Simulation summary

- Zr2TiNi3PdAs4 (Pm): r²SCAN EFG tensor eigenvalue Vzz for Ti -2.02 ×10²¹ V/m², EFG asymmetry parameter η at the Ti site 0.38, magnitude of the Ti quadrupole coupling constant 12.1 MHz, highest Ti NQR frequency 2.54 MHz
- Pd2Ga on 4H-SiC(000-1): r2SCAN with HSE06 band edges (remark: this method failed its lab check) electron Schottky barrier 1.30 eV, hole Schottky barrier 1.84 eV
- orthorhombic GaInLa2Se5 (#36): r2SCAN+rVV10 C11 103 GPa, C12 20.7 GPa, C13 33.4 GPa, C22 21.3 GPa, C23 24.6 GPa, C33 67.6 GPa
- tetragonal AgSrSi (#119): r²SCAN Drude plasma frequency 2.86 eV, Fermi velocity vF (rms) 3.08 ×10⁵ m/s, product of resistivity and mean free path 24.8 ×10⁻¹⁶ Ω m², ħω_p,min 2.63 eV, ωp,max 3.27 eV, ρλ product along the best axis 23.7 ×10⁻¹⁶ Ω m²
- NiAl2O4 (Fd-3m), Sn substituting for Al, 1 in 16: r2SCAN+rVV10 spin polarization ratio near the Fermi energy -100 %, cell spin magnetic moment 15 Bohr magnetons
- tetragonal Os2NbLu (#123): r²SCAN calculated VBM–CBM gap 0.00 eV
- cubic Fe13Ge3 (#221): r²SCAN C11 152 GPa, C12 151 GPa, C44 102 GPa
- hexagonal Ag3Mg2Sr (#191): r²SCAN magnitude of the Mg quadrupole coupling constant 3.93 MHz, highest Mg NQR frequency 1.18 MHz, EFG tensor eigenvalue Vzz for Ag -4.15 ×10²¹ V/m², EFG asymmetry parameter η at the Ag site 0.71